## AgAl4 [R-3m], +1% uniaxial strain along [11-20]
HSEsol results
strain energy: 0.933 meV atom⁻¹
uniaxial stress (+ tensile, − compressive): 1.695 GPa